First-principles data

r2SCAN+rVV10 predicts that TaMoS4 (space group Cmm2) has an atomic volume of 19.0 Å^3/atom.
r2SCAN predicts that Al2TbSi2 (space group P-3m1, #164) has a plasma energy ħω_p of 4.7 eV, a root-mean-square Fermi velocity of 0.75 ×10⁶ m/s, a ħω_ln of 20 meV, a λ-weighted rms phonon frequency √⟨ω²⟩ of 28 meV, a λ⟨ω²⟩ of 220 meV² and a phonon energy at 50% of the integrated e-ph coupling strength λ of 20 meV.
r2SCAN+rVV10 gives BiLa4Sb2Se (space group P2/m, #10) an average Bader charge of La of 1.58 e, an average Bader charge of Bi of -1.57 e, an average Bader charge of Sb of -1.66 e and an average Bader charge of Se of -1.43 e.
r2SCAN + spin-orbit coupling predicts that holes in GaOF (space group P41212) has a thermopower at 600 K for a doping level of 1e+18 cm⁻³ of 762 μV/K, a thermopower at 600 K for a doping level of 1e+19 cm⁻³ of 564 μV/K, a thermopower at 600 K for a doping level of 1e+20 cm⁻³ of 367 μV/K and a thermopower at 600 K for a doping level of 1e+21 cm⁻³ of 181 μV/K.
r2SCAN gives Ag2Ga4Al3 (space group C2/m) a hyperbolic spectral bandwidth Δ(ħω) of 0.00 eV and a ⟨ε2^inter⟩ (800–2500 nm) of 69.
r2SCAN+U predicts that Mo2Y5O12 (space group P21/m, #11) has a net magnetic moment μ of 0.00 μB per atom.
r2SCAN gives NiCo2MgC (space group P4/mmm, #123) a C-site Vzz of 0.05 ×10²¹ V/m² and a η of the EFG at C of 0.00.
HSE06 predicts that V2Cr2GaS8 (space group Imm2, #44) has a theoretical Eg (direct) of 1.29 eV.
r2SCAN predicts that Al4ZnCu15 (space group P4/mmm, #123) has a hyperbolic spectral bandwidth Δ(ħω) of 0.00 eV and a ⟨ε2^inter⟩ (800–2500 nm) of 9.9.
r2SCAN gives Sc3GeSe2 (space group Immm, #71) a Ge-site Vzz of 2.16 ×10²¹ V/m², a η of the EFG at Ge of 0.07, a size of the Ge NMR quadrupolar coupling CQ of 10.2 MHz, a max. NQR freq. (Ge) of 1.70 MHz, a Se-site Vzz of -1.70 ×10²¹ V/m² and a η of the EFG at Se of 0.09.
r2SCAN+rVV10 gives glassy aluminum hafnium yttrium oxide (Al0.5Hf0.33Y0.17O1.665) (remark: a learned potential made the glass; this method failed its lab check; its conductivities tend to be low) a κAF at 600 K of 1.09 W m-1 K-1.
HSE06 + spin-orbit coupling gives holes in the valence band of ZrPbTl2Se4 (space group C2/c, #15) a thermopower at 600 K for a doping level of 1e+18 cm⁻³ of 434 μV/K, a thermopower at 600 K for a doping level of 1e+19 cm⁻³ of 241 μV/K and a thermopower at 600 K for a doping level of 1e+20 cm⁻³ of 91 μV/K.
PBEsol gives Ge4SiC (space group P3m1) (-1% biaxial strain in the (0001) plane) an average DOS within approximately ±0.2 eV of the Fermi level of 0.178 states/eV per atom, an elastic strain energy of 2.269 meV per atom and an average in-plane normal stress (+ tensile, − compressive) of -1.753 GPa.
r2SCAN predicts that Nb4GaC3 (space group P63/mmc) has a superconducting pairing gap of 0.086 meV, a superconducting London penetration depth of 67 nm, a coherence length of 800 nm, an electronic heat capacity coefficient renormalised by electron-phonon coupling of 7.5 mJ/(K² mol of formula units), a total DOS at the Fermi level (both spins) of 0.28 per eV per atom and a plasma energy ħω_p of 3.5 eV.
r2SCAN+D3(BJ) predicts that NiTeS (space group P3m1, #156) has a formation enthalpy of -0.32 eV atom⁻¹.
r2SCAN predicts that Ir4Ge5 (space group P21/m, #11) has a bulk modulus K of 183 GPa.